[SCAN] ordered Cd0.75Hg0.25S0.25Se0.25Te0.5 (space group Amm2) (remark: doubtful: it includes the strain energy of another functional's geometry): alloy formation enthalpy from the Amm2 parent compounds Hg4SSeTe2 and Cd4SSeTe2 = 8.016 meV atom⁻¹